First-principles data

bismuth aluminum oxide (BiAlO₃) (space group Imma) / PBEsol / unit cell volume (20 atoms) 214.9 Å³
Ga₃InAs₂Sb₂ (space group Fmm2) / PBEsol / unit cell volume 861.6 Å³ / number of atoms in the cell 32 / volume per atom 26.93 Å³
gallium vanadium oxide (Ga₄V₂O₉) (space group C2/m) / r²SCAN / unit cell volume (Z = 4) 643.2 Å³
rubidium copper selenide (RbCuSe₄) (space group P2₁2₁2₁) / r2SCAN+rVV10 / volume of the conventional unit cell 636.2 Å³ / number of formula units Z 4
ZrSiSe4 (space group Cmmm) / PBE / cell volume V (Z = 2) 288.3 Å³
ordered Hf₀.₅Ti₀.₅O₂ (space group P4̄m2) / PBEsol / volume of the conventional unit cell 61.37 Å³ / number of atoms in the cell 6
LaNi (space group Cmcm) / optB88-vdW / unit-cell volume (8 atoms) 181.7 Å³ / volume per atom 22.71 Å³
AlLiKRbAs₂ (space group Cmce) / HSE06+D3 / unit cell volume 1136 Å³ / number of atoms in the cell 48
Y2HfN3 (space group P-3m1) / r²SCAN / unit cell volume (6 atoms) 80.52 Å³
thallium gallium fluoride (TlGaF₆) (space group R3̄) / HSE06 / volume of the conventional unit cell (hexagonal axes, Z = 3) 343.6 Å³
AgPbSeF (space group P4/nmm) / PBEsol / conventional cell volume 156.4 Å³ / number of formula units Z 2 / volume per atom 19.55 Å³
V₃CSe₃ (space group P2₁/m) / r²SCAN / unit cell volume (Z = 2) 231.8 Å³
Sr4ZrTi3O12 (space group Pmmm) / rigid-ion Morse (force field) / cell volume V 253.4 Å³ / number of atoms in the cell 20
AgNO3·H2O (space group C2) / r2SCAN+D4 / cell volume V 353.0 Å³ / number of formula units Z 4
Sc2TeSe2 (space group Immm) / r2SCAN+rVV10 / cell volume V 265.5 Å³ / number of formula units Z 2
orthorhombic PdTi martensite / PET-MAD-S 1.6 (machine-learned potential) / conventional cell volume (Z = 2) 61.75 Å³
indium metal (In) (space group I4̄3d) / r²SCAN / cell volume V 318.4 Å³ / number of atoms in the cell 12
yttrium rhodium gallium germanide (YRh₂GaGe) (space group P4/nmm) / PBEsol / volume of the unit cell 172.4 Å³ / number of atoms in the cell 10 / volume per atom 17.24 Å³
SnSc₂GeO₇ (space group Cm) / MACE-MPA-0 (machine-learned potential) / unit cell volume 303.7 Å³ / number of formula units Z 2
YVSe4 (space group I41/amd) / PBEsol / unit cell volume 642.4 Å³ / number of formula units Z 4
Al2NP (space group R3m) / PET-OMat-S (machine-learned potential) / cell volume V (hexagonal axes, 12 atoms) 182.5 Å³
tin zirconium selenide (SnZrSe₄) (space group I4̄) / MS2 / conventional cell volume 393.0 Å³ / number of atoms in the cell 12
HgSnBi2 (space group I-42d) / PBEsol / unit cell volume 604.0 Å³ / number of atoms in the cell 16
Fe-Ir compound FeIr (space group P4/mmm) / PBE / unit-cell volume (Z = 1) 26.44 Å³
Lu2ScZn9 (space group P-3m1) / RPBE / unit cell volume (Z = 1) 218.9 Å³ / volume per atom 18.24 Å³
barium yttrium oxide (Ba₃Y₂O₆) (space group I4/mmm) / r²SCAN / conventional cell volume (Z = 2) 411.0 Å³ / volume per atom 18.68 Å³
CaSrB₁₂O₈N₈ (space group C2) / HSE06 / unit cell volume 625.2 Å³ / number of atoms in the cell 60
disodium ditungstate (Na₂W₂O₇) (space group Cmce) / r²SCAN / volume of the unit cell 1263 Å³ / number of atoms in the cell 88
Be₁₂Zn₄PoSe₁₅ (space group R3m) / r2SCANh / unit-cell volume (hexagonal axes, Z = 3) 1818 Å³ / volume per atom 18.94 Å³
half-Heusler TiPtGe (space group F-43m) / GAM / cell volume V (Z = 4) 217.1 Å³
cadmium(II) selenide (CdSe) (space group Fm3̄m) / LDA / cell volume V 171.7 Å³ / number of formula units Z 4 / volume per atom 21.46 Å³
cadmium aluminum oxide (CdAl₂O₄) (space group P4̄2m) / LDA / unit-cell volume 88.84 Å³ / number of atoms in the cell 7